compound  symmetry  theory  remark  bulk-to-shear modulus ratio  P-wave velocity VP [km/s]  S-wave velocity VS [km/s]  average sound velocity [km/s]  Debye temperature θD [K]  κph,min [W m⁻¹ K⁻¹]
Zn4Ir2La  P4_2/mnm, no. 136  r2SCAN  metallic, and in good metals electrons carry most of the heat  4.69  3.78  1.54  1.74  201  0.57